Computed values

We ran HSE06+BSE on double perovskite Sr2AlTaO6 (uniaxial strain ∥ [110]: -1%) and found that its binding energy of the lowest direct exciton is 0.683 eV, its reflectance at 589 nm is 13.85 % and its refractive index at 589 nm is 2.186.
We ran HSE06+BSE on triclinic C7H6BrN3O4S2 (#1) and found that its binding energy of the lowest direct exciton is 1.450 eV, its energy of the lowest bright exciton is 3.232 eV and its refractive index at 589 nm with excitons is 1.984.
We ran HSE06+BSE on monoclinic B1 O3 Y1 (#11) and found that its binding energy of the lowest direct exciton is 0.881 eV and its refractive index at 589 nm with excitons is 1.947.
We ran HSE06+BSE on zircon-type HfSiO4 (uniaxial strain ∥ [001]: +1%) and found that its binding energy of the lowest direct exciton is 1.008 eV, its energy of the lowest bright exciton is 6.600 eV and its refractive index at 589 nm with excitons is 2.015.
Measurements on SiO2 (quartz, P3121) find a refractive index of 1.553 (at 589.3 nm, 293 K). Measurements on SiO2 (α-quartz, P3121) find an exciton binding energy of 0.6 eV (single crystal, approximate, absorption edge minus first exciton peak). We ran HSE06+BSE on SiO2 (Ibam) and found that its binding energy of the lowest direct exciton is 1.155 eV and its refractive index at 589 nm with excitons is 1.593.
When orthorhombic C2 Li1 N3 (#63) is calculated with HSE06+BSE, the binding energy of the lowest direct exciton is 2.071 eV and the refractive index at 589 nm with excitons is 1.851.
We ran G0W0+BSE on cubic Al1 Ba2 Nb1 O6 (#225) (fixed Ba2AlBiO6 cell) and found that its binding energy of the lowest direct exciton is 1.047 eV and its refractive index at 589 nm with excitons is 2.117.
We ran HSE06+BSE on rhombohedral In3 O7 V1 (#160) (+1% isotropic strain within the (0001) plane) and found that its binding energy of the lowest direct exciton is 1.388 eV, its energy of the lowest bright exciton is 3.434 eV and its refractive index at 589 nm with excitons is 2.042.
When trigonal Ag1 F6 Ga1 Sn1 (#143) ((0001) biaxial strain, ε∥ = +3%, ε⊥ = 0) is calculated with HSE06+BSE, the binding energy of the lowest direct exciton is 2.529 eV and the energy of the lowest bright exciton is 4.289 eV.
We ran HSE06+BSE on trigonal Ag2 Ba1 Mg1 Nb2 O8 (#147) and found that its binding energy of the lowest direct exciton is 0.712 eV and its refractive index at 589 nm with excitons is 2.116.
We ran HSE06+BSE on zircon-type ScVO4 (I41/amd) and found that its binding energy of the lowest direct exciton is 0.527 eV and its refractive index at 589 nm with excitons is 2.302.
In the lab, CdCO3 (calcite type, R-3c) at ambient pressure shows a refractive index of 1.607 (at 589 nm, along c). When otavite (CdCO3) (R-3c) (at 1.5 GPa) is calculated with HSE06+BSE, the binding energy of the lowest direct exciton is 0.945 eV and the refractive index at 589 nm with excitons is 1.912.